{"compound": "ruthenium", "space_group": "No. 225", "method": "GFN1-xTB (tight binding)", "conventional cell volume (4 atoms) [Å³]": 56.15}
{"compound": "Ir5Co intermetallic", "space_group": "No. 123", "method": "r²SCAN", "conventional cell volume (6 atoms) [Å³]": 82.13}
{"compound": "chalcopyrite silver aluminum sulfide", "method": "r²SCAN", "conventional cell volume [Å³]": 339.0, "number of formula units Z": 4}
{"compound": "Ag2CdSnTe2Se2", "space_group": "No. 42", "method": "r²SCAN+rVV10", "conventional cell volume [Å³]": 970.2, "number of atoms in the cell": 32, "volume per atom [Å³]": 30.32}